| Compound | Symmetry | Functional | Result |
|---|---|---|---|
| Hf2NbGe2 | P4/mbm | r2SCAN+rVV10 | unit-cell volume 178.4 Å³; number of atoms in the cell 10 |
| Ta2NiS5 | Cmcm | vdW-DF3-opt2 | unit-cell volume 617.0 Å³; number of formula units Z 4 |